First-principles data

Within r2SCAN, Sr2Cu6Sb5 (I4/mmm) is found to have a calculated band gap of 0.0 eV.

Within r2SCAN+rVV10, the (001) surface of Cu2MgSiTe4 (I-42m) (ending in half a plane of Cu over 2 Te, from the bulk band edges) is found to have a surface ionization energy of 4.7 eV.

Within r2SCAN+U, Ba2CuO6H6 (P2_1/c) is found to have a formation energy of -1.7 eV per atom.

Br vacancy in LiSn2BrCl4 (C2/m) was studied in HSE06 (remark: By its imaginary polar vibration the perfect crystal would distort at 0 K, and these numbers are for the undistorted form), where its transition level above valence band (+1/-1) equals 2.38 eV and its transition level below conduction band (+1/-1) equals 1.05 eV.